DFT results

SrSnO₃/PbZrO₃ heterojunction, (001) orientation, at the in-plane lattice constant of SrSnO₃; a dielectric-dependent hybrid + spin-orbit coupling (remark: this method failed a lab check: barrier for electrons); CBM of PbZrO₃ relative to SrSnO₃: 0.545 eV
AgIn₅Se₈ [#111], F_Se, 4n position, fractional coordinates 0.28, 0.28, 0.88, growth limit with the lowest E_form for this defect; r2SCAN+rVV10 with HSE06 band edges; formation energy E_f of the defect with charge +1 for a Fermi level at the top of the valence band: 0.12 eV; formation energy E_f of the defect with charge 0 for a Fermi level at the top of the valence band: 1.29 eV; formation energy E_f of the defect with charge -1 for a Fermi level at the top of the valence band: 2.62 eV